According to r²SCAN, W$_{2}$N$_{3}$ (R-3m, rhombohedral) has a unit cell volume (hexagonal axes) of 168.3 Å³ and a number of atoms in the cell of 15.
According to MACE-MPA-0 (machine-learned potential), Cu$_{3}$InS$_{6}$ (Cmmm, orthorhombic) (remark: doubtful: it relaxed to a cell whose proportions differ from the given one's by over 8%) has a unit cell volume (Z = 2) of 373.6 Å³.